First-principles data

orthorhombic Ti2NbAl5 (space group Pmm2) by rev-vdW-DF2 -> mean atomic volume 16.0 Å³/atom
monoclinic Cs3Bi3Te2SSe3 (space group Cm) by PET-OMat-S (machine-learned potential) -> mean atomic volume 36.9 Å³/atom
monoclinic Sr8Ag2In (space group C2/m) by r²SCAN -> mean atomic volume 41.4 Å³/atom
monoclinic PtSSe (space group C2/m), biaxially strained by +2.4% in the (100) plane by vdW-DF-cx -> mean atomic volume 21.6 Å³/atom